Calculated properties

- C$_{28}$H$_{30}$N$_4$O$_{14}$S$_2$ (space group P$\bar{1}$, No. 2): r²SCAN+rVV10 n(N 2p) per atom summed over filled states 3.2, normalized first moment of the occupied N 2p projected density of states about the VBM -6.38 eV, n(S 3p) per atom summed over filled states 1.5, normalized first moment of the occupied S 3p projected density of states about the VBM -6.78 eV